First-principles data

Q: What does r2SCAN and HSE06 give for CuMg(SO4)2 (space group P21/c)?
A: The frequency of the strongest IR mode is 1199 cm^-1, the intensity of the strongest IR band is 1513 km/mol, the total IR intensity is 8226 km/mol and the max. polar LO freq. is 1295 cm^-1.

Q: What does r2SCAN shifted to the HSE06 gap give for AgMg3(CO3)4 (space group C2, No. 5)?
A: The theoretical onset energy in excess of the band gap Eg is 0.00 eV, the optical absorption edge at 10 μm⁻¹ (direct transitions only) is 1.50 eV, the direct absorption coefficient at 589 nm is 9.1 per μm and the ideal PCE at 0.5 μm absorber thickness (direct transitions only) is 32.2 %.

Task: estimate the r2SCAN+rVV10 result for K4HgBr6 (space group P4/mnc, No. 128).
Answer: mean atomic volume 30.9 A^3/atom

Q: What does HSE give for a random alloy of Ga1.5Y0.5O3 (space group C2/m) (remark: The cell didn't keep the structure that is given, since its atoms lie 0.33 Å (rms) from their sites, so its values are those of a distorted form)?
A: The theoretical Eg^SOC is 4.19 eV.

Q: What does HSE give for Dy3FeGaS7 (space group P6_3, No. 173)?
A: The electronic dielectric constant is 6.53, the refr. index is 2.56, the optical birefringence is 0.046, the normal-incidence reflectance below the band gap is 0.191 and the electronic polarizability αe is 37.9 Å³ per formula unit.

Q: What does HSE give for Cs2IrI2Cl4 (space group I4/mmm, No. 139)?
A: The largest magnitude of the magnetisation integrated over one Ir-centred atomic sphere is 0.45 Bohr magnetons and the largest magnitude of the magnetisation integrated over one I-centred atomic sphere is 0.10 Bohr magnetons.

Q: What does r2SCAN+U give for Rb2AlPu3O12 (space group C2/m, No. 12)?
A: The rubidium electric field gradient (Vzz) is 0.51 ×10²¹ V/m², the asymmetry parameter η of the Rb EFG tensor is 0.79, the modulus of the rubidium nuclear quadrupole coupling e²Qq/h is 1.65 MHz, the highest ν_NQR(Rb) is 0.904 MHz, the aluminum electric field gradient (Vzz) is -1.34 ×10²¹ V/m² and the asymmetry parameter η of the Al EFG tensor is 0.07.

Q: What does r2SCAN with HSE06 band edges give for antisite S on the Se sublattice in Cu2CdGeSeS3 (space group Cm, No. 8) (optimal growth conditions for forming the defect)?
A: The energy of defect formation with the Fermi level at the gap centre is -0.08 eV.

Q: What does r²SCAN give for the (001) facet of BaSrHf2O6 (space group I-42m, No. 121) (BaSrO2-terminated, with Hf2O4 beneath, from the bulk band edges)?
A: The surface electron affinity is -0.34 eV.

Task: estimate the r²SCAN result for Ba2AlSi (space group Amm2).
Answer: site-resolved magnetic moment (Al) 0.09 Bohr magnetons

Q: What does r2SCAN+rVV10 give for C11H15ClN4O2 (space group P-1, No. 2)?
A: The distance between the nearest carbon and hydrogen atoms is 1.09 angstrom, the distance between the nearest oxygen and nitrogen atoms is 1.23 angstrom, the distance between the nearest carbon and nitrogen atoms is 1.30 angstrom, the closest C–C contact distance is 1.41 angstrom and the distance between the nearest carbon and chlorine atoms is 1.73 angstrom.

Q: What does r2SCAN+rVV10 give for Ag4ZnS3 (space group P2_1, No. 4)?
A: The theoretical bandgap is 0.51 eV.

Q: What does r2SCAN+rVV10 with HSE06 band edges give for Fm-3m PbSe(100) on top of F-43m BP(110)?
A: The barrier height for holes going from PbSe to BP is 0.33 eV.

Q: What does r²SCAN give for the (100) facet of juangodoyite Na2Cu(CO3)2 (NaO-terminated, with O beneath)?
A: The outward displacement of the outermost Na atoms relative to the slab centre is -0.45 angstrom and the outward displacement of the outermost O atoms relative to the slab centre is -0.20 angstrom.

Task: estimate the r²SCAN result for Nb2CrBC2 (space group Cmcm).
Answer: net magnetic moment μ 0.00 μB per atom

Q: What does r2SCAN shifted to the HSE06 gap give for NaCoS2 (space group P-3m1, No. 164)?
A: The static refractive index n(0) is 2.84, the electronic dielectric constant is 8.09, the RI at 589 nm is 3.27, the birefringence Δn at long wavelengths is 0.496, the birefringence (λ = 589 nm) is 0.694 and the optical absorption edge at 1 μm⁻¹ (direct transitions only) is 2.60 eV.

Task: estimate the r²SCAN result for Pd8AgSb2 (space group Immm).
Answer: electronic DOS at the Fermi energy 0.31 per eV per atom

Q: What does HSE06 + spin-orbit coupling give for a Ge0.96875Sn0.03125/ZnSe heterostructure on GaAs(110)?
A: The barrier height for holes going from Ge0.96875Sn0.03125 to ZnSe is 1.629 eV, the theoretical Eg(Ge0.96875Sn0.03125) is 0.579 eV and the theoretical Eg(ZnSe) is 2.318 eV.

Task: estimate the r2SCAN+rVV10 result for La4Bi2PS (space group Imma).
Answer: real dielectric function ε1(633 nm) 7.2 and imaginary part of the dielectric function at 633 nm 7.0

Task: estimate the r²SCAN result for the H-As pair (H_i–As_B) in cubic boron arsenide.
Answer: Eb (energy released on pairing) for (As_B–H_i)⁺¹ formed from As_B⁺¹ + H_i⁰ 1.53 eV, Eb (energy released on pairing) for (As_B–H_i)⁰ formed from As_B⁺¹ + H_i⁻¹ 1.12 eV and Eb (energy released on pairing) for (As_B–H_i)⁻¹ formed from As_B⁰ + H_i⁻¹ 0.74 eV

Q: What does r2SCAN+rVV10 give for Tl3Bi2PuTe6 (space group C2/m)?
A: The electron effective mass m* is 10.00 m_e.

Task: estimate the DFT-LDA result for NbRuO4 (space group Pmn21) (2 + 2 superlattice).
Answer: average DOS within approximately ±0.4 eV of the Fermi level 0.457 states/eV per atom

Q: What does HSE give for Na3TeO3F3 (space group R3, No. 146)?
A: The theoretical smallest direct band-gap energy Eg,dir is 4.59 eV, the theoretical Eg^SOC is 4.56 eV and the theoretical lowest direct energy gap with spin–orbit effects is 4.58 eV.

Task: estimate the r2SCAN+rVV10 result for P2_1/m MoTe2(001) on top of I4_1/amd HfSiO4(100) (remark: this method failed a lab check: work of separation).
Answer: separation work 0.32 J m⁻²